DFT results

r2SCAN+rVV10 gives a Pb atom occupying a Bi lattice site in a sheet of GeBiInTe4 (under +1% of biaxial strain in its plane, 1 in 4) (remark: doubtful) a work function of 5.29 eV.